## BN, sheet
PET-MAD-S 1.6+D3(BJ) (machine-learned potential) results
mean in-plane stiffness (2D Young's modulus): 247.3 N/m

## MoO2, ultrathin sheet
DFT (PBEsol) results
mean in-plane stiffness (2D Young's modulus): 218.4 N/m

## PbTe, ultrathin sheet
GFN1-xTB (tight binding) results
mean in-plane stiffness (2D Young's modulus): 66.76 N/m